Computed values

Within r²SCAN with HSE06 band edges, the C$_{O}$ defect in monoclinic ZnWO$_{4}$ (at (0.28, 0.39, 0.06), Wyckoff 4g, synthesis conditions most conducive to this defect) (remark: further charges may be stable) is found to have a defect formation energy at the valence band maximum (q = +4) of -5.55 eV, a defect formation energy at the valence band maximum (q = +1) of 1.82 eV, a defect formation energy at the valence band maximum (q = 0) of 4.59 eV and a defect formation energy at the valence band maximum (q = -1) of 7.42 eV.
Within r2SCAN meta-GGA, the 121Sb Mössbauer spectrum of tetragonal Sc$_{5}$CBi$_{2}$Sb [P4/mmm] is found to have an antimony isomer shift referenced to InSb of 1.36 mm/s, a signed quadrupole coupling constant (QCC) of Sb of 4.52 mm/s, a V$_{zz}$(Sb) of -10.3 ×10²¹ V/m² and an asymmetry parameter η of the Sb EFG tensor of 0.00.
Within DFT (PBEsol), rhombohedral cadmium zinc telluride (CdZn$_{5}$Te$_{6}$) [R3m] is found to have a formation energy per atom of -0.38 eV atom⁻¹.
monoclinic barium bismuth gallium oxide (BaBi$_{2}$Ga$_{2}$O$_{7}$) [C2] (temp. 600 K) was studied in r2SCAN meta-GGA, where its frequency ω at which the normalized cumulative κ$_{L}$ reaches 50% equals 33 1/cm and its frequency ω at which the normalized cumulative κ$_{L}$ reaches 90% equals 197 1/cm.
A 2D sheet of trigonal GeBiTe$_{3}$ [P$\bar{3}$1m] (3 monolayers) was studied in HSE06+D3(BJ), where its computed minimum vertical band gap equals 1.157 eV.
Within r²SCAN with HSE06 band edges, the N$_{O}$ defect in monoclinic CaGeSiO$_{5}$ [C2/c] (at (0.19, 0.43, 0.91), Wyckoff 8f) (remark: further charges may be stable) is found to have an unpaired electron count at charge +3 of 0.00, an unpaired electron count at charge 0 of 1 and an unpaired electron count at charge -1 of 0.00.
indium oxide (110)/beryllium sulfide (110) was studied in r²SCAN+rVV10, where its work of interfacial separation equals 2.15 J/m², its shortest distance across the interface equals 1.57 Å and its interface dipole equals -2.17 eV.
orthorhombic La$_{3}$SbP$_{2}$ [Immm] was studied in r²SCAN+rVV10, where its D$_{calc}$ equals 5.53 g/cm3, its E$_{hull}$ (compound itself excluded from the hull) equals 46 meV atom⁻¹, its E$_{coh}$ equals 5.43 eV atom⁻¹ and its total DOS at the Fermi energy equals 0.06 per eV per atom.
rhombohedral In$_{2}$(CN$_{2}$)$_{3}$ [R$\bar{3}$c] (temp. 600 K) was studied in r2SCAN meta-GGA, where its isochoric heat capacity Cv equals 2.41 MJ/(m³ K).
tetragonal Pd-Mn compound PdMn$_{8}$ [I4/mmm] was studied in PET-OMat-S (machine-learned potential) (remark: without LO-TO splitting), where its maximum zone-center phonon frequency (no LO-TO splitting) equals 217 1/cm.
Within r²SCAN with HSE06 band edges, the V$_{P}$ defect in orthorhombic LaPS [Pnma] (defect formation energy minimized over growth conditions) (remark: further charges may be stable) is found to have a formation energy (E$_{F}$ = E$_{g}$/2) of 1.23 eV.
triclinic C$_{11}$H$_{12}$O$_{4}$ [P$\bar{1}$] was studied in r²SCAN+rVV10 shifted to the HSE06 gap, where its direct absorption onset at α = 1 μm⁻¹ equals 4.30 eV, its computed absorption threshold measured from the band-gap energy equals 0.06 eV, its direct absorption onset at α = 10 μm⁻¹ equals 4.30 eV, its α$_{direct}$ at λ = 589 nm equals 0.00 per μm and its photovoltaic efficiency limit of a 0.5 μm film from direct optical transitions equals 0.0 %.
Within r2SCAN meta-GGA, monoclinic K$_{2}$Pd(NO$_{3}$)$_{4}$ [P2$_{1}$/c] is found to have an average volume per atom of 14.7 Å^3/atom.
Within r2SCAN meta-GGA, trigonal MgHf$_{2}$Co$_{2}$CuSb$_{3}$ [P3m1] is found to have a formation energy per atom of -0.53 eV atom⁻¹.
TlCrF4 [C2/c] was studied in r²SCAN+U, where its rms vibrational amplitude of thallium along a single axis at T = 0 K equals 0.047 Å, its rms vibrational amplitude of chromium along a single axis at T = 0 K equals 0.039 Å and its rms vibrational amplitude of fluorine along a single axis at T = 0 K equals 0.066 Å.
ScGa2AlO6 [C2/c] (at 600 K) was studied in r2SCAN meta-GGA, where its phononic part of the thermal conductivity for heat flow along the crystallographic a axis equals 5.0 W/mK, its b-direction phonon thermal conductivity k$_{ph}$ equals 5.4 W/mK and its κ$_{L}$ along c equals 7.5 W/mK.